## Gd6H2C3O (C2/m), 155Gd Mössbauer spectrum
r2SCAN results
site-averaged isomer shift δIS (rel. to SmPd3 source): 0.35 mm/s

## Gd6RuSi2S14 (P3), 155Gd Mössbauer spectrum
r2SCAN results
site-averaged isomer shift δIS (rel. to SmPd3 source): 0.61 mm/s